Formula, Space group, Method, Result
AgGa₃Sr, "I4̄m2, #119", r²SCAN, resistivity–mean free path product along the worst axis 15.3 ×10⁻¹⁶ Ω m²
PdTa₃W₂, "P4/mmm, #123", r²SCAN, resistivity–mean free path product along the worst axis 11.7 ×10⁻¹⁶ Ω m²
Co₂Ni₆Rh, "C2/m, #12", r²SCAN, resistivity–mean free path product along the worst axis 9.13 ×10⁻¹⁶ Ω m²; degree of spin polarization of the current 50 %
Ca₂CoGe₂, "C2/m, #12", r²SCAN, resistivity–mean free path product along the worst axis 99.2 ×10⁻¹⁶ Ω m²
AlCCrNb, "P6₃mc, #186", r²SCAN, resistivity–mean free path product along the worst axis 55.2 ×10⁻¹⁶ Ω m²
Fe₂Pd₅Pt, "Pbam, #55", r²SCAN, resistivity–mean free path product along the worst axis 14.1 ×10⁻¹⁶ Ω m²; degree of spin polarization of the current 61 %
As₄Ca₃Pd₂, "C2/m, #12", r²SCAN, resistivity–mean free path product along the worst axis 108 ×10⁻¹⁶ Ω m²
Ir₅Ru₃, "Cmmm, #65", r²SCAN, resistivity–mean free path product along the worst axis 4.47 ×10⁻¹⁶ Ω m²
GaMnZn₂, "P4/mmm, #123", r²SCAN, resistivity–mean free path product along the worst axis 11.2 ×10⁻¹⁶ Ω m²; degree of spin polarization of the current 43 %
Al₁₀Co₂La, "Cmcm, #63", r²SCAN, resistivity–mean free path product along the worst axis 34.5 ×10⁻¹⁶ Ω m²
HfMo, "Imma, #74", r²SCAN, resistivity–mean free path product along the worst axis 14.9 ×10⁻¹⁶ Ω m²
IrPt₆Rh₅, "Immm, #71", r²SCAN, resistivity–mean free path product along the worst axis 4.54 ×10⁻¹⁶ Ω m²
Ra₆S₅, "C2/m, #12", r2SCAN+rVV10, resistivity–mean free path product along the worst axis 164 ×10⁻¹⁶ Ω m²
AsSb₃Sc₆Se₂, "C2/m, #12", r²SCAN, resistivity–mean free path product along the worst axis 23.3 ×10⁻¹⁶ Ω m²
Na₂Po₅, "C2/m, #12", r2SCAN+rVV10, resistivity–mean free path product along the worst axis 71.0 ×10⁻¹⁶ Ω m²
Al₈IrPd₂, "C2/m, #12", r²SCAN, resistivity–mean free path product along the worst axis 26.3 ×10⁻¹⁶ Ω m²
In₅Mg₄Sc, "P4/mmm, #123", r²SCAN, resistivity–mean free path product along the worst axis 26.7 ×10⁻¹⁶ Ω m²
InMg₄Sn₅, "P4/mmm, #123", r²SCAN, resistivity–mean free path product along the worst axis 15.4 ×10⁻¹⁶ Ω m²
Hf3CoB7, Cmcm, r²SCAN, resistivity–mean free path product along the worst axis 23.5 ×10⁻¹⁶ Ω m²
AuTe2F, Cm, r2SCAN+rVV10, resistivity–mean free path product along the worst axis 544 ×10⁻¹⁶ Ω m²
HfIr₂Mg, "P4/mmm, #123", r²SCAN, resistivity–mean free path product along the worst axis 64.5 ×10⁻¹⁶ Ω m²
AuSb₂Y₆, "P6̄2m, #189", r2SCAN+rVV10, resistivity–mean free path product along the worst axis 75.7 ×10⁻¹⁶ Ω m²; degree of spin polarization of the current 73 %
InMg₁₁Y, "C2/m, #12", r²SCAN, resistivity–mean free path product along the worst axis 24.8 ×10⁻¹⁶ Ω m²
Hf₂In₂Rh₃, "R3̄m, #166", r²SCAN, resistivity–mean free path product along the worst axis 27.2 ×10⁻¹⁶ Ω m²